First-principles data

When KCu₆Sn₂ (No. 123) is calculated with r²SCAN, the unit-cell volume is 163.8 Å³ and the number of formula units Z is 1. When Lu₂InGaO₆ (No. 187) is calculated with MACE-MPA-0+D3(BJ) (machine-learned potential), the cell volume is 128.5 Å³, the number of formula units Z is 1 and the volume per atom is 12.85 Å³. We ran GGA-PBE on HfWO5 (Pmn21) and found that its cell volume is 203.4 Å³, its number of atoms in the cell is 14 and its volume per atom is 14.53 Å³. We ran PET-OMat-S+D3(BJ) (machine-learned potential) on BeZn₂S₃ (No. 160) and found that its unit cell volume (hexagonal axes) is 316.8 Å³ and its number of atoms in the cell is 18. When BaInAu2Zn (I-4m2) is calculated with r²SCAN, the unit cell volume (Z = 2) is 246.8 Å³ and the volume per atom is 24.68 Å³. We ran HSE on Na₂InBiBr₆ (No. 146) and found that its unit cell volume (hexagonal axes, Z = 3) is 1046 Å³ and its volume per atom is 34.86 Å³. When MgInAlO₄ (No. 160) is calculated with vdW-DF-cx, the conventional cell volume (hexagonal axes, Z = 3) is 241.5 Å³. When tetragonal CsAuI₃ perovskite is calculated with vdW-DF-cx, the unit-cell volume (20 atoms) is 794.2 Å³. We ran HSEsol on ScNi (No. 221) and found that its cell volume V (2 atoms) is 30.36 Å³. We ran r²SCAN on LaNiBC (P4/nmm) and found that its volume of the conventional unit cell (8 atoms) is 111.0 Å³. We ran revTPSS on Pd₃Zn (No. 221) and found that its cell volume is 56.77 Å³, its number of formula units Z is 1 and its volume per atom is 14.19 Å³. We ran r2SCAN+D3(BJ)-ATM on 2H-tantalum disulfide and found that its unit cell volume is 118.6 Å³ and its number of atoms in the cell is 6. We ran r2SCAN+rVV10 on Hg₂CdBe₃Te₆ (No. 43) and found that its conventional cell volume (96 atoms) is 2661 Å³ and its volume per atom is 27.72 Å³. When Ba₄Te₃Se (No. 47) is calculated with r2SCAN+rVV10, the cell volume (8 atoms) is 331.3 Å³. When Ca₂ZnF₆ (No. 164) is calculated with r²SCAN, the unit cell volume (Z = 1) is 104.8 Å³ and the volume per atom is 11.64 Å³. When lutetium monosilicide (No. 11) is calculated with HSE, the unit cell volume is 80.40 Å³ and the number of atoms in the cell is 4. When YCo₂As₂ (No. 139) is calculated with GGA-PBEsol, the unit cell volume (Z = 2) is 153.1 Å³. When alpha-quartz silica (No. 152) is calculated with non-SCC DFTB (tight binding), the unit cell volume (9 atoms) is 110.7 Å³ and the volume per atom is 12.30 Å³. We ran r²SCAN on K9Ti9SbTe17 (P3m1) and found that its conventional cell volume (Z = 1) is 1097 Å³. When Mn₇Fe₃ (No. 4) is calculated with r²SCAN, the unit cell volume (20 atoms) is 269.4 Å³. We ran HSE on Mg₂Y₆Ga₃Si (No. 107) and found that its volume of the conventional unit cell (24 atoms) is 573.8 Å³ and its volume per atom is 23.91 Å³. We ran PET-MAD-S 1.6 (machine-learned potential) on ScInAl₂N₄ (No. 10) and found that its unit cell volume (8 atoms) is 80.29 Å³ and its volume per atom is 10.04 Å³. When RbLi₂F₃ (No. 60) is calculated with r²SCAN, the volume of the unit cell is 313.4 Å³, the number of formula units Z is 4 and the volume per atom is 13.06 Å³. When MgScCu2 (P63/mmc) is calculated with PET-OMAD-S (machine-learned potential), the conventional cell volume is 129.4 Å³ and the number of atoms in the cell is 8. We ran r²SCAN on ReFe₂Be₂₀ (No. 227) and found that its unit-cell volume is 1592 Å³, its number of formula units Z is 8 and its volume per atom is 8.650 Å³. When ferroelectric lithium tantalate (No. 161) is calculated with r²SCAN, the conventional cell volume (hexagonal axes) is 315.8 Å³ and the number of formula units Z is 6. When Cd₃Hg₃S₄Te₂ (No. 156) is calculated with GGA-PBEsol, the unit cell volume is 334.9 Å³ and the number of formula units Z is 1. We ran GGA-PBEsol on TiMoH4 (P4/mmm) and found that its unit cell volume (Z = 1) is 41.64 Å³. When V₂O₂Se (No. 139) is calculated with GGA-PBEsol, the conventional cell volume is 122.1 Å³ and the number of formula units Z is 2. When SrSnSe₂ (No. 15) is calculated with r2SCAN+rVV10, the volume of the unit cell (Z = 4) is 474.6 Å³ and the volume per atom is 29.66 Å³. When TaCuTe₂ (No. 11) is calculated with r²SCAN, the volume of the conventional unit cell (Z = 2) is 179.6 Å³. We ran BLYP on Co₂SnGe₂ (No. 164) and found that its unit cell volume is 84.80 Å³ and its number of atoms in the cell is 5.